fresnoite-type K2V3O8 | r²SCAN+U shifted to the HSE06 gap | refractive index perpendicular to the c axis at 589 nm: 1.97 | refractive index nc at 589 nm: 1.95
GaSe2 in P-1 | r²SCAN+rVV10 shifted to the HSE06 gap | refractive index at 589 nm in a direction 32° from the a axis: 2.63 | real part of the refractive index at 589 nm with the electric field 47° off the b axis: 2.79 | n (λ = 589 nm, E at 40° to c): 3.03
C7H13BCl3NTi in P21 | r²SCAN+rVV10 shifted to the HSE06 gap | refractive index along the b axis at 589 nm: 1.80 | n (λ = 589 nm, E at 25° to c): 1.81 | refractive index at 589 nm in a direction 41° from the a axis: 1.87
ThB2O5 in C2/c | r²SCAN shifted to the HSE06 gap | n (λ = 589 nm, E at 34° to c): 1.72 | refractive index along the b axis at 589 nm: 1.73 | refractive index at 589 nm in a direction 22° from the a axis: 1.78 [lab value: ThB2O5 (phase not stated): refractive index = 1.823 (at 589 nm, greatest principal value)]
C14H30CoN2O16 in P-1 | r²SCAN+U+rVV10 shifted to the HSE06 gap | real part of the refractive index at 589 nm with the electric field 33° off the b axis: 1.58 | n (λ = 589 nm, E at 38° to c): 1.74 | real part of the refractive index at 589 nm with the electric field 57° off the b axis: 1.76
C12H12ClNO3 in P-1 | r²SCAN+rVV10 shifted to the HSE06 gap | real part of the refractive index at 589 nm with the electric field 18° off the b axis: 1.53 | RI at 589 nm (almost normal to the bc plane): 1.89 | n (λ = 589 nm, E at 7° to c): 2.17
C20H18OS in P21 | r²SCAN+rVV10 shifted to the HSE06 gap | refractive index along the b axis at 589 nm: 1.80 | refractive index at 589 nm in a direction 52° from the a axis: 1.89 | n (λ = 589 nm, E at 26° to c): 2.04
anti-CdCl2-type Cs2O | r²SCAN+rVV10 shifted to the HSE06 gap | refractive index perpendicular to the c axis at 589 nm: 2.16 | refractive index nc at 589 nm: 2.14
CuSe6Br2 in P-1 | r²SCAN+rVV10 shifted to the HSE06 gap | refractive index at 589 nm in a direction 16° from the a axis: 2.48 | n (λ = 589 nm, E at 28° to c): 3.04 | real part of the refractive index at 589 nm with the electric field 45° off the b axis: 3.26
Fr2GeS3 in C2/m | r²SCAN+rVV10 shifted to the HSE06 gap | refractive index along the b axis at 589 nm: 1.96 | refractive index at 589 nm in a direction 18° from the a axis: 2.07 | n (λ = 589 nm, E at 53° to c): 2.10
C30H30N6O4 in P-1 | r²SCAN+rVV10 shifted to the HSE06 gap | n (λ = 589 nm, E at 15° to c): 0.30 | refractive index at 589 nm in a direction 18° from the a axis: 1.25 | real part of the refractive index at 589 nm with the electric field 35° off the b axis: 2.07
Ba3NpN4 in Pmn21 | r²SCAN shifted to the HSE06 gap | refractive index n along [100] at λ = 589 nm: 2.91 | refractive index along the b axis at 589 nm: 2.78 | refractive index nc at 589 nm: 2.82